First-principles data

[r2SCAN+rVV10 and HSE06] Mn3Cs2Te4 (space group Ibam): band center of the strongest IR absorption = 180 cm⁻¹, infrared intensity I_IR of the strongest IR-active phonon = 277 km/mol, ΣI_IR = 766 km/mol, highest longitudinal-optic (LO) polar mode frequency = 219 cm⁻¹
[r2SCAN meta-GGA] BiGa2Sc8 (space group C2/m): Sc 3d electron count per atom (filled states) = 1.9, centre of gravity of the occupied Sc 3d states with respect to the Fermi energy = -1.19 eV, Ga 4s electron count per atom (filled states) = 1.3, centre of gravity of the occupied Ga 4s states with respect to the Fermi energy = -6.55 eV, Ga 4p electron count per atom (filled states) = 2.8, centre of gravity of the occupied Ga 4p states with respect to the Fermi energy = -2.00 eV
[r2SCAN+U] Co2Te3O8 (space group C2/c), at 600 K: median free path of the heat carriers = 10 nm, median phonon group velocity (heat-carrying modes) = 2.1 km/s, median τ_ph (heat carriers) = 4.3 ps
[r2SCAN+rVV10] Cd5Te4S (space group R3m): volume per atom = 32.6 A^3/atom
[optB88-vdW] VPdAu6 (space group C2/m): net magnetic moment μ = 0.34 μB/atom
[r2SCAN meta-GGA] ordered ScMg0.5Zn0.5Rh2 (space group R-3m): density of states at the Fermi energy = 0.41 per eV per atom
[r2SCAN meta-GGA] tantalum (space group P-421m): Ta-5d N(E_F) per eV per Ta atom = 0.60
[r2SCAN+rVV10] BiCuTe2 (space group Pnma): hole effective mass along the c axis = 0.77 m_e, b-axis hole mass m_h,b = 0.82 m_e, hole effective mass along a = 1.3 m_e